Computed values

Task: estimate the r2SCAN+rVV10 result for SnLa3Na3S8 (space group R-3m).
Answer: ab-plane hole mass 2.9 m_e and effective hole mass along the crystallographic c axis 1.6 m_e

Task: estimate the r2SCAN+U shifted to the HSE06 gap result for Y4MgV3O12 (space group P-1).
Answer: n(589 nm) at 43° from the a axis 2.18, index of refraction at 45° to the b-axis for a wavelength of 589 nm 2.42 and refractive index (589 nm, nearly ⊥ ab plane) 2.88

Q: What does SevenNet-0 (machine-learned potential) give for Cu2IrZn (space group P4/mmm)?
A: The volume is 13 A^3/atom.

Q: What does r2SCAN+U give for Ba2AmWO6 (space group C2/m)?
A: The minimum W–O interatomic distance is 1.92 angstrom, the minimum Am–O interatomic distance is 2.27 angstrom and the minimum Ba–O interatomic distance is 2.79 angstrom.